Calculated properties

compound, symmetry, case, method, frequency below which heat is carried in 100 nm grains (50%) [cm-1], frequency below which heat is carried in 100 nm grains (90%) [cm-1]
Er6CoBr10 (erbium cobalt bromide), P-1, T = 600 K, r2SCAN+rVV10, 25, 74
TaO2 (tantalum oxide), I41/a, T = 600 K, r2SCAN, 79, 262